DFT results

VIn2O5 in Pna21 was studied in r2SCAN+U, where its other spins edge below the valence band top equals 1.86 eV and its other spins edge above the conduction band bottom equals 0.14 eV.